Simulation summary

At the PBEsol+DMFT level, Ni₃HgAlGa (Pmmm) shows a Sommerfeld coefficient γ of 7.818 mJ/(mol K²). According to PBEsol+DMFT, Rh₄CoNi₅ (C2/m) has a Sommerfeld coefficient γ of 104.5 mJ/(mol K²). According to PBEsol+DMFT, a (0001) film of Rh2In3 (about 11 Å thick) has a Sommerfeld coefficient γ of 6.965 mJ/(mol K²). At the PBEsol+DMFT level, Ti₄NbCo (P4/mmm) (strained +4.5% in shear between [001] and [100]) shows a Sommerfeld coefficient γ of 20.832 mJ/(mol K²). According to PBEsol+DMFT, Cr₃N₂ (R3̄m) has a Sommerfeld coefficient γ of 13.705 mJ/(mol K²). At the PBEsol+DMFT level, TiIrCoIn (F4̄3m) (using the ScIrCoIn cell parameters) shows a Sommerfeld coefficient γ of 33.008 mJ/(mol K²). At the PBEsol+DMFT level, Sc₂NiP (Amm2) shows a Sommerfeld coefficient γ of 5.816 mJ/(mol K²). At the PBEsol+DMFT level, LuNiPb (P6₃mc) (P = 4 GPa) shows a Sommerfeld coefficient γ of 9.738 mJ/(mol K²). According to PBEsol+DMFT, the (101̄0) facet of RuCoCu (P3̄m1) (4.5 Å thin film) has a Sommerfeld coefficient γ of 24.831 mJ/(mol K²). According to PBEsol+DMFT, MoAlO₂ (R3̄m) (P = 16 GPa) has a Sommerfeld coefficient γ of 2.852 mJ/(mol K²). At the PBEsol+DMFT level, Cu₂ZnVS₄ (I4̄2m) shows a Sommerfeld coefficient γ of 33.904 mJ/(mol K²). At the PBEsol+DMFT level, PrPtPdIn (P63mc) shows a Sommerfeld coefficient γ of 4.868 mJ/(mol K²).